First-principles data

With DFT-r2SCAN, we obtain for Pb2ZnReO6 (space group I4/m) a unit cell volume of 254.2 Å³ and a number of atoms in the cell of 20.